formula  symmetry  method  elastic tensor component C44 [GPa]  Poisson's ratio ν_H in the Hill approximation  speed of sound (longitudinal, polycrystalline) [km s⁻¹]  S-wave velocity of the polycrystalline material [km s⁻¹]  elastic-constant Debye temperature T_D [K]
Pd2NiIn  P4/mmm, No. 123  MACE-MPA-0 (machine-learned potential)  74.87  0.320  4.382  2.255  301.7